Simulation summary

Compound	Symmetry	Theory	Remark	Result
antifluorite Mg₂C	-	SCAN+rVV10	-	volume of the conventional unit cell (12 atoms) 157.2 Å³
Sr₂ZrSnO₆	No. 14	rigid-ion Morse (force field)	-	volume of the conventional unit cell (Z = 2) 274.0 Å³; volume per atom 13.70 Å³
CuBiO2	Immm	vdW-DF-C09	-	volume of the conventional unit cell 262.1 Å³; number of atoms in the cell 16; volume per atom 16.38 Å³
TaSi₅C₆	No. 156	GFN1-xTB (tight binding)	-	volume of the conventional unit cell 140.6 Å³; number of formula units Z 1
In3ScO6	R-3	LAK	-	volume of the conventional unit cell (hexagonal axes) 793.8 Å³; number of formula units Z 6
SrSc₂ZrO₆	No. 155	r2SCAN	-	volume of the conventional unit cell (hexagonal axes, 30 atoms) 380.2 Å³; volume per atom 12.67 Å³
KBaSb	No. 194	PET-OMat-S (machine-learned potential)	-	volume of the conventional unit cell 239.4 Å³; number of formula units Z 2
α-AgGaO₂	-	optB88-vdW	-	volume of the conventional unit cell (hexagonal axes, 12 atoms) 150.6 Å³
Ca₄MgSe₅	No. 87	r2SCAN+rVV10	-	volume of the conventional unit cell 494.6 Å³; number of formula units Z 2
PtCu₂Al	No. 216	EAM (force field)	-	volume of the conventional unit cell (Z = 4) 205.2 Å³
ordered Sc₀.₅Ga₀.₅N	No. 156	r2SCAN+rVV10	-	volume of the conventional unit cell 46.52 Å³; number of atoms in the cell 4
ordered TlTe₀.₅S₁.₅	No. 62	r2SCAN+rVV10	-	volume of the conventional unit cell (24 atoms) 652.6 Å³
RbBaYF₆	No. 174	HSE06	-	volume of the conventional unit cell (9 atoms) 141.8 Å³
Zr3MoN4	Pmm2	r2SCAN	-	volume of the conventional unit cell (8 atoms) 91.69 Å³
PtNiS4	P2/m	vdW-DF-C09	doubtful: it relaxed to a cell whose proportions differ from the given one's by over 8%	volume of the conventional unit cell (6 atoms) 95.58 Å³; volume per atom 15.93 Å³
ordered MgCoSn₀.₅Ge₀.₅	No. 129	r2SCAN	-	volume of the conventional unit cell (12 atoms) 204.0 Å³; volume per atom 17.00 Å³
BaMgPtGe2	I-4m2	optB88-vdW	-	volume of the conventional unit cell (10 atoms) 226.8 Å³
LaBiAl₂O₆	No. 121	MACE-MPA-0 (machine-learned potential)	-	volume of the conventional unit cell 223.7 Å³; number of atoms in the cell 20; volume per atom 11.18 Å³
InAl3N3P	Amm2	HISS	-	volume of the conventional unit cell 216.9 Å³; number of formula units Z 2
rock-salt BaPo	-	PBEsol	-	volume of the conventional unit cell (Z = 4) 354.7 Å³; volume per atom 44.33 Å³
tetragonal BiOI	No. 129	PBE0	-	volume of the conventional unit cell 160.0 Å³; number of formula units Z 2; volume per atom 26.66 Å³
kesterite Cu2ZnGeS4	I-4	PBEsol	-	volume of the conventional unit cell (Z = 2) 290.9 Å³
ScAlN₂	No. 33	PBE	-	volume of the conventional unit cell 197.2 Å³; number of formula units Z 4; volume per atom 12.32 Å³
LaCuZn₄Si₂	No. 123	r2SCAN	-	volume of the conventional unit cell 137.5 Å³; number of formula units Z 1